DFT results

## VTiO$_4$ [Cmmm]
DFT (PBE) results
magnetic moment per formula unit: 1.00 μB

## LiFe5S8 [R-3m]
DFT (r2SCAN) results
magnetic moment per formula unit: 4.81 μB